First-principles data

1. triclinic C18H17FO4 (P-1): r2SCAN+rVV10 carbon 2p occupation number per atom 2.7, centroid of the occupied C 2p PDOS (E_VBM = 0) -5.70 eV, hydrogen 1s occupation number per atom 0.7, centroid of the occupied H 1s PDOS (E_VBM = 0) -6.21 eV, oxygen 2p occupation number per atom 4.3, centroid of the occupied O 2p PDOS (E_VBM = 0) -4.78 eV
2. monoclinic Cs2NiAtO6 (C2/m): r2SCAN+U cesium 5p occupation number per atom 6.0, centroid of the occupied Cs 5p PDOS (E_VBM = 0) -6.26 eV, nickel 3d occupation number per atom 8.1, centroid of the occupied Ni 3d PDOS (E_VBM = 0) -3.21 eV, astatine 6p occupation number per atom 1.6, centroid of the occupied At 6p PDOS (E_VBM = 0) -5.26 eV
3. orthorhombic LaScGa (Cmcm): DFT (r2SCAN) lanthanum 5d occupation number per atom 2.1, occupied La 5d band center relative to the Fermi level -1.14 eV, lanthanum 4f occupation number per atom 0.1, occupied La 4f band center relative to the Fermi level -0.76 eV, scandium 3d occupation number per atom 1.7, occupied Sc 3d band center relative to the Fermi level -0.96 eV
4. Na3US4 (Cmmm): DFT (r2SCAN) uranium 6d occupation number per atom 2.6, uranium 5f occupation number per atom 2.8, centroid of the occupied U 5f PDOS (E_VBM = 0) -0.79 eV, sulfur 3p occupation number per atom 4.7, centroid of the occupied S 3p PDOS (E_VBM = 0) -1.72 eV
5. monoclinic MnVP2O7 (C2): r2SCAN+U oxygen 2p occupation number per atom 4.9, centroid of the occupied O 2p PDOS (E_VBM = 0) -5.97 eV
6. orthorhombic TaW3 (Cmcm): DFT (r2SCAN) tantalum 5d occupation number per atom 4.0, occupied Ta 5d band center relative to the Fermi level -2.50 eV, tungsten 5d occupation number per atom 4.9, occupied W 5d band center relative to the Fermi level -2.63 eV
7. TaCr3Al2C2 (P3m1): DFT (r2SCAN) carbon 2p occupation number per atom 3.2, occupied C 2p band center relative to the Fermi level -4.93 eV
8. Sr2MgPd4Al3 (P-4m2): DFT (r2SCAN) palladium 4d occupation number per atom 9.5, occupied Pd 4d band center relative to the Fermi level -3.47 eV, aluminum 3p occupation number per atom 2.4, occupied Al 3p band center relative to the Fermi level -2.57 eV
9. SrCo3O6 (C2/m): r2SCAN+U cobalt 3d occupation number per atom 7.1, centroid of the occupied Co 3d PDOS (E_VBM = 0) -2.41 eV, oxygen 2p occupation number per atom 5.0, centroid of the occupied O 2p PDOS (E_VBM = 0) -3.12 eV
10. rhombohedral CsBO2 (R-3c): DFT (r2SCAN) cesium 5p occupation number per atom 5.9, centroid of the occupied Cs 5p PDOS (E_VBM = 0) -6.77 eV, boron 2p occupation number per atom 1.1, centroid of the occupied B 2p PDOS (E_VBM = 0) -4.72 eV, oxygen 2p occupation number per atom 5.0, centroid of the occupied O 2p PDOS (E_VBM = 0) -2.68 eV
11. monoclinic ZnCrO(PO4) (C2/c): r2SCAN+U oxygen 2p occupation number per atom 5.1, centroid of the occupied O 2p PDOS (E_VBM = 0) -4.46 eV
12. rhombohedral AgInSe2 (R3m): r2SCAN+rVV10 silver 4d occupation number per atom 9.8, occupied Ag 4d band center relative to the Fermi level -3.89 eV, indium 5s occupation number per atom 1.1, occupied In 5s band center relative to the Fermi level -6.81 eV, indium 5p occupation number per atom 1.5, selenium 4p occupation number per atom 4.6
13. orthorhombic V6Mo5Ir (Immm): DFT (r2SCAN) vanadium 3d occupation number per atom 3.9, occupied V 3d band center relative to the Fermi level -1.93 eV, molybdenum 4d occupation number per atom 5.4, occupied Mo 4d band center relative to the Fermi level -2.34 eV, iridium 5d occupation number per atom 7.8, occupied Ir 5d band center relative to the Fermi level -3.87 eV
14. Ag4FeF8 (C2/m): r2SCAN+U silver 4d occupation number per atom 9.8, occupied Ag 4d band center relative to the Fermi level -1.73 eV, iron 3d occupation number per atom 5.5, occupied Fe 3d band center relative to the Fermi level -7.02 eV, fluorine 2p occupation number per atom 5.7, occupied F 2p band center relative to the Fermi level -4.17 eV
15. Zr2Rh6B (Fm-3m): DFT (r2SCAN) zirconium 4d occupation number per atom 2.8, occupied Zr 4d band center relative to the Fermi level -2.95 eV, rhodium 4d occupation number per atom 8.2, occupied Rh 4d band center relative to the Fermi level -2.91 eV, boron 2p occupation number per atom 2.4, occupied B 2p band center relative to the Fermi level -4.96 eV
16. HfP2O6F2 (P-3m1): r2SCAN+rVV10 hafnium 5d occupation number per atom 1.7, centroid of the occupied Hf 5d PDOS (E_VBM = 0) -4.13 eV, phosphorus 3p occupation number per atom 1.0, centroid of the occupied P 3p PDOS (E_VBM = 0) -5.37 eV, oxygen 2p occupation number per atom 5.0, centroid of the occupied O 2p PDOS (E_VBM = 0) -2.81 eV
17. rhombohedral Ag2Ga13 (R-3m): DFT (r2SCAN) silver 4d occupation number per atom 9.8, occupied Ag 4d band center relative to the Fermi level -5.29 eV, gallium 4s occupation number per atom 1.1, occupied Ga 4s band center relative to the Fermi level -6.09 eV, gallium 4p occupation number per atom 2.0, occupied Ga 4p band center relative to the Fermi level -3.95 eV
18. orthorhombic La3RuSi2 (Pnma): DFT (r2SCAN) silicon 3p occupation number per atom 2.9, occupied Si 3p band center relative to the Fermi level -1.89 eV
19. monoclinic MgPd3P2 (C2/m): DFT (r2SCAN) palladium 4d occupation number per atom 9.2, occupied Pd 4d band center relative to the Fermi level -3.85 eV, phosphorus 3p occupation number per atom 3.8, occupied P 3p band center relative to the Fermi level -4.48 eV
20. tetragonal Zr2Ni2Cu (P4/mbm): DFT (r2SCAN) zirconium 4d occupation number per atom 3.2, occupied Zr 4d band center relative to the Fermi level -2.43 eV, nickel 3d occupation number per atom 8.8, occupied Ni 3d band center relative to the Fermi level -2.39 eV, copper 3d occupation number per atom 9.7, occupied Cu 3d band center relative to the Fermi level -2.94 eV
21. La3C3Cl2 (P21/c): DFT (r2SCAN) lanthanum 5d occupation number per atom 1.8, occupied La 5d band center relative to the Fermi level -3.42 eV, lanthanum 4f occupation number per atom 0.2, occupied La 4f band center relative to the Fermi level -2.73 eV, carbon 2p occupation number per atom 3.0, occupied C 2p band center relative to the Fermi level -4.23 eV
22. tetragonal CaAgIn6 (P4/mmm): DFT (r2SCAN) silver 4d occupation number per atom 9.7, occupied Ag 4d band center relative to the Fermi level -5.69 eV, indium 5s occupation number per atom 1.1, occupied In 5s band center relative to the Fermi level -5.86 eV, indium 5p occupation number per atom 2.2, occupied In 5p band center relative to the Fermi level -3.24 eV
23. cubic Ca2InGa (Fm-3m): DFT (r2SCAN) gallium 4p occupation number per atom 2.7, occupied Ga 4p band center relative to the Fermi level -1.52 eV
24. C8H5ClN2O6 (P-1): r2SCAN+rVV10 carbon 2p occupation number per atom 2.5, centroid of the occupied C 2p PDOS (E_VBM = 0) -4.55 eV, hydrogen 1s occupation number per atom 0.7, centroid of the occupied H 1s PDOS (E_VBM = 0) -4.77 eV, oxygen 2p occupation number per atom 4.4, centroid of the occupied O 2p PDOS (E_VBM = 0) -3.00 eV
25. orthorhombic SnP2O6 (Pbca): r2SCAN+rVV10 oxygen 2p occupation number per atom 4.9, centroid of the occupied O 2p PDOS (E_VBM = 0) -4.06 eV
26. trigonal K2VS2F (P-3m1): DFT (r2SCAN) potassium 3p occupation number per atom 6.0, centroid of the occupied K 3p PDOS (E_VBM = 0) -14.28 eV, vanadium 3d occupation number per atom 3.4, centroid of the occupied V 3d PDOS (E_VBM = 0) -1.70 eV, sulfur 3p occupation number per atom 4.9, centroid of the occupied S 3p PDOS (E_VBM = 0) -2.92 eV
27. triclinic C18H18BNO (P-1): r2SCAN+rVV10 oxygen 2p occupation number per atom 4.1, centroid of the occupied O 2p PDOS (E_VBM = 0) -5.58 eV, nitrogen 2p occupation number per atom 3.1, centroid of the occupied N 2p PDOS (E_VBM = 0) -6.19 eV
28. tetragonal ZrVGe (P4/nmm): DFT (r2SCAN) germanium 4p occupation number per atom 3.2, occupied Ge 4p band center relative to the Fermi level -3.03 eV
29. K5O2I (Cmcm): r2SCAN+rVV10 potassium 3p occupation number per atom 6.0, centroid of the occupied K 3p PDOS (E_VBM = 0) -13.69 eV, oxygen 2p occupation number per atom 5.4, centroid of the occupied O 2p PDOS (E_VBM = 0) -0.29 eV, iodine 5p occupation number per atom 5.6, centroid of the occupied I 5p PDOS (E_VBM = 0) -3.63 eV
30. trigonal NaAgCu2Se2 (P-3m1): DFT (r2SCAN) silver 4d occupation number per atom 9.9, occupied Ag 4d band center relative to the Fermi level -4.56 eV, copper 3d occupation number per atom 9.8, occupied Cu 3d band center relative to the Fermi level -2.56 eV, selenium 4p occupation number per atom 5.0, occupied Se 4p band center relative to the Fermi level -3.85 eV
31. monoclinic Ce2PuN2Te2 (C2/m): DFT (r2SCAN) cerium 5d occupation number per atom 1.6, occupied Ce 5d band center relative to the Fermi level -3.28 eV, cerium 4f occupation number per atom 1.1, occupied Ce 4f band center relative to the Fermi level -0.69 eV, plutonium 6d occupation number per atom 2.1, occupied Pu 6d band center relative to the Fermi level -3.91 eV
32. monoclinic C18H12CoN2S2 (P21/c): r2SCAN+rVV10 nitrogen 2p occupation number per atom 3.3, centroid of the occupied N 2p PDOS (E_VBM = 0) -5.71 eV, hydrogen 1s occupation number per atom 0.6, centroid of the occupied H 1s PDOS (E_VBM = 0) -7.12 eV, cobalt 3d occupation number per atom 7.4, centroid of the occupied Co 3d PDOS (E_VBM = 0) -2.39 eV